{"formula": "AuSbTe", "sg": "P-3m1", "xc": "r2SCAN+rVV10", "ρ [g/cm³]": 9.80, "atomization energy per atom [eV per atom]": 3.09, "electronic DOS g(EF) [per eV per atom]": 0.44}
{"formula": "thulium gold nitride (Tm₄AuN₃)", "sg": "Cmcm", "xc": "r²SCAN", "ρ [g/cm³]": 12.07, "E_compound − E_competing phases [meV per atom]": 68, "electronic DOS g(EF) [per eV per atom]": 0.25}